Simulation summary

## BaPd2Sb2 (C2/m), 3 GPa
PET-OMat-S (machine-learned potential) results
V/N: 24.1 A^3/atom

## Co2IrPtSi4 (Pmmm)
DFT (r2SCAN) results
V/N: 12.3 A^3/atom

## BaBr6Cs2In2 (C2/m)
r²SCAN+rVV10 results
hole effective mass at 10° from the a* axis: 0.59 m0
hole effective mass mh* at 10° from [001]: 4.7 m0
mh* (∥ b): 4.8 m0

## InNiTi (P63/mmc)
DFT-PBEsol results
ab-plane ρ × λ: 23.16 10⁻¹⁶ Ω m²
(ρλ)_c: 4.570 10⁻¹⁶ Ω m²
polycrystalline Poisson's ratio ν (Hill average): 0.357
longitudinal acoustic velocity (polycrystalline average): 4.933 km/s
isotropic aggregate VS: 2.327 km/s
Debye temperature derived from elastic moduli: 314.2 K